Computed values

## orthorhombic Re-Ni compound ReNi2 (space group No. 63)
CHGNet 0.3.0 (machine-learned potential) results
volume of the unit cell: 144.8 Å³
number of formula units Z: 4
volume per atom: 12.06 Å³

## monoclinic Mg-Co-In compound Mg4Co2In5 (space group No. 10)
r2SCAN results
volume of the unit cell: 222.8 Å³
number of atoms in the cell: 11

## Ca2Pd3In (space group R-3m)
r2SCAN+D3(BJ)-ATM results
volume of the unit cell (hexagonal axes, 18 atoms): 359.9 Å³

## α-cristobalite-like CO2 (space group P41212)
PET-MAD-S 1.6+D3(BJ) (machine-learned potential) results
volume of the unit cell (Z = 4): 88.78 Å³

## Hf2AlN MAX phase (space group No. 194)
r2SCAN results
volume of the unit cell (Z = 2): 125.0 Å³

## tetragonal Li-Pd-Be compound LiPdBe (space group No. 129)
r2SCAN results
volume of the unit cell: 77.58 Å³
number of atoms in the cell: 6
volume per atom: 12.93 Å³

## trigonal Zr6O6N2Se2S (space group No. 164)
r2SCAN+rVV10 results
volume of the unit cell (Z = 1): 245.1 Å³
volume per atom: 14.42 Å³

## rhombohedral CdAl4Sb4S (space group No. 160)
HSE06 results
volume of the unit cell (hexagonal axes, Z = 3): 858.2 Å³